Calculated properties

compound; space group; system; functional; remark; result
Zr2NbRu5B2; P4/mbm, #127; -; r²SCAN; -; "mean Bader effective charge Q_B of Zr 1.71 e; mean Bader effective charge Q_B of Nb 1.20 e; mean Bader effective charge Q_B of Ru -0.78 e; mean Bader effective charge Q_B of B -0.36 e"
BaSr2Pt; Cmcm, #63; -; r2SCAN+rVV10; -; "EFG V_zz (Ba) 5.38 ×10²¹ V/m²; electric field gradient asymmetry η at the barium nucleus 0.68; Ba NQCC (absolute value) 30.7 MHz; highest pure quadrupole resonance frequency of barium 16.5 MHz; EFG V_zz (Sr) 2.40 ×10²¹ V/m²; electric field gradient asymmetry η at the strontium nucleus 0.31"
ScIn3S6; R-3, #148; -; r²SCAN; -; ΔE_f -1.10 eV/atom
HfZrO4; Pc; Ga on Hf's site next to Ga on Hf's site, an ordered alloy; r²SCAN; the host may rearrange around Ga_Hf–Ga_Hf(0); (0/2−) charge transition level above the VBM 0.81 eV
La2Au4Al3Sn; P-4m2, #115; -; r²SCAN; -; "CIE L* 80; a* coordinate in CIELAB color space -5; CIELAB b* (+ yellow, − blue) 9; CIE 1976 a,b chroma 10"
Ni2AgCuIn2; P-6m2, #187; -; GGA-PBEsol; without LO-TO splitting; top zone-centre optical mode 234 cm⁻¹
Hf3GeO8; I-42m; holes; HSE06 + SOC; -; "S at carrier concentration 1e+18 cm⁻³ and T = 600 K 802 μV/K; S at carrier concentration 1e+19 cm⁻³ and T = 600 K 604 μV/K; S at carrier concentration 1e+20 cm⁻³ and T = 600 K 407 μV/K; S at carrier concentration 1e+21 cm⁻³ and T = 600 K 222 μV/K"
GeTeSe; P1, #1; -; r2SCAN+rVV10; -; "CB effective mass m_n* within the layers 0.38 m0; electron DOS effective mass 0.90 m0; effective DOS N_c (T = 300 K) 2.2e+19 cm⁻³; E_CB2 − E_CB1 0.30 eV; effective mass (holes) 0.84 m0; in-plane hole mass 0.58 m0"